DFT results

At the r2SCAN level, Ta7Si in No. 63 shows a unit cell volume (32 atoms) of 562.6 Å³ and a volume per atom of 17.58 Å³.

According to OFR2, AuTeI in No. 14 has a unit cell volume of 397.4 Å³, a number of atoms in the cell of 12 and a volume per atom of 33.12 Å³.

At the PBEsol level, CoPt2Ni5 in I4/mmm shows a unit cell volume (Z = 2) of 187.2 Å³.

According to MACE-MPA-0 (machine-learned potential), NiPt in No. 187 has a unit cell volume of 27.24 Å³, a number of formula units Z of 1 and a volume per atom of 13.62 Å³.

According to PBEsol, Hf3PdSi3 in No. 12 has a unit cell volume of 460.1 Å³, a number of formula units Z of 4 and a volume per atom of 16.43 Å³.

At the r2SCAN level, Y2Pd3Ge2 in No. 12 shows a unit cell volume of 261.9 Å³ and a number of formula units Z of 2.

At the PBEsol level, Zn2GeTe4 in No. 121 shows a unit cell volume of 415.4 Å³ and a number of formula units Z of 2.

At the PBEsol level, Nb2Cr2C3 in No. 12 shows a unit cell volume (14 atoms) of 150.1 Å³ and a volume per atom of 10.72 Å³.

At the rVV10 level, laitakarite (Bi4Se3) shows a unit cell volume (hexagonal axes) of 669.4 Å³ and a number of formula units Z of 3.

According to PBEsol, Cu2CdTiTe4 in No. 121 has a unit cell volume (16 atoms) of 449.5 Å³.

According to r2SCAN+D3(BJ), Cu4Si in No. 121 has a unit cell volume (10 atoms) of 128.2 Å³.

According to r2SCAN, La2Ni4Ge3As in No. 99 has a unit cell volume (Z = 1) of 172.9 Å³ and a volume per atom of 17.29 Å³.

According to r2SCAN+rVV10, Y8Ge3TeSe4 in No. 166 has a unit cell volume (hexagonal axes, Z = 3) of 1208 Å³.

At the PET-MAD-S 1.6 (machine-learned potential) level, Al2PSb in Pmc21 shows a unit cell volume of 197.6 Å³ and a number of formula units Z of 2.

According to PBEsol, HfSnO4 in No. 11 (remark: doubtful: it relaxed to a cell whose proportions differ from the given one's by over 8%) has a unit cell volume (12 atoms) of 137.3 Å³.

At the HSE06 level, LaRu2Ga2C in No. 123 shows a unit cell volume of 95.83 Å³, a number of atoms in the cell of 6 and a volume per atom of 15.97 Å³.

At the r2SCAN+rVV10 level, NaLi2TlCl6 in No. 12 shows a unit cell volume (20 atoms) of 451.4 Å³.

According to r2SCAN, Sr2NbN3 in No. 15 has a unit cell volume of 849.6 Å³, a number of atoms in the cell of 48 and a volume per atom of 17.70 Å³.

At the r2SCAN level, TaO (tantalum monoxide) in No. 221 shows a unit cell volume of 74.52 Å³, a number of formula units Z of 3 and a volume per atom of 12.42 Å³.

At the PBE+D3(BJ) level, MoSbBr in No. 187 shows a unit cell volume (6 atoms) of 129.6 Å³.

At the r2SCAN level, BaRu2Ge2 in No. 139 shows a unit cell volume (Z = 2) of 213.0 Å³.

At the r2SCAN+rVV10 level, chalcopyrite CuAlSe2 in I-42d shows a unit cell volume (16 atoms) of 341.8 Å³.

At the r2SCAN+rVV10 level, Ag2SeBr5 in Cmcm shows a unit cell volume of 904.0 Å³, a number of formula units Z of 4 and a volume per atom of 28.25 Å³.

At the r2SCAN+rVV10 level, PbNbSe2 in No. 187 shows a unit cell volume of 96.88 Å³ and a number of atoms in the cell of 4.

According to PBEsol, Sn3Si in No. 1 has a unit cell volume of 217.3 Å³, a number of formula units Z of 2 and a volume per atom of 27.16 Å³.

According to OFR2, K2AlF6 in No. 164 has a unit cell volume (Z = 1) of 120.8 Å³ and a volume per atom of 13.42 Å³.

At the r2SCAN+rVV10 level, TiMn2Se6 in No. 164 shows a unit cell volume of 193.1 Å³ and a number of formula units Z of 1.

At the r2SCAN+rVV10 level, CoS in P63mc shows a unit cell volume (Z = 2) of 70.56 Å³.

At the SevenNet-l3i5 (machine-learned potential) level, YGe3 in No. 63 shows a unit cell volume (16 atoms) of 335.8 Å³.

According to PET-OMat-S (machine-learned potential), Mn5Pt in No. 12 has a unit cell volume (Z = 2) of 153.7 Å³ and a volume per atom of 12.81 Å³.

At the r2SCAN level, Mo3WGe8 in No. 71 shows a unit cell volume of 361.1 Å³ and a number of atoms in the cell of 24.

At the MACE-MPA-0 (machine-learned potential) level, Sn2AlTaO6 in No. 123 shows a unit cell volume of 124.4 Å³ and a number of atoms in the cell of 10.